We ran DFT (r2SCAN) on Ca₂Pt₄CuP₃ [P4̄m2] and found that its nearest-neighbour bond length d(Pt–P) is 2.29 Å, its nearest-neighbour bond length d(Pt–Cu) is 2.45 Å and its nearest-neighbour bond length d(Ca–Cu) is 3.15 Å.